Calculated properties

We ran r²SCAN on ZnCo2Fe (P4/mmm) and found that its elastic constant C11 is 258 GPa, its elastic constant C12 is 143 GPa, its elastic constant C13 is 135 GPa, its elastic constant C33 is 247 GPa, its elastic constant C44 is 135 GPa and its elastic constant C66 is 145 GPa.
We ran r²SCAN on NiAgSn2 (P-3m1) and found that its average volume per atom is 19.8 Å3/atom.
We ran r2SCAN+rVV10 on Pd2FeSe6 (C2/m) and found that its electron affinity of the monolayer is 5.05 eV, its vertical distance between the top and bottom atoms of a layer is 2.71 Å, its bulk interlayer spacing is 5.61 Å and its nearest atom-pair distance across the interlayer gap is 3.54 Å.
We ran r2SCAN+rVV10 on WCu3Se5 (C2) and found that its average volume per atom is 23.6 Å3/atom.
We ran r²SCAN on LiGeTe2 (P-1) and found that its ΔHf is -0.50 eV per atom.
When Ca2BaAs2 (P-3m1) is calculated with r2SCAN+rVV10, the average on-site force constant of Ba is 54 N/m, the average on-site force constant of Ca is 80 N/m and the average on-site force constant of As is 79 N/m.
When IrRhMg4La2 (Amm2) is calculated with r²SCAN, the elastic constant C44 is 9.0 GPa, the elastic constant C55 is 32.7 GPa and the elastic constant C66 is 49.9 GPa.
When monolayer MoS2 on AuAl2(111) is calculated with r2SCAN+rVV10, the work of separation without relaxation is 0.724 J m-2, the interface distance d is 2.38 Å and the WF of the contact is 4.44 eV.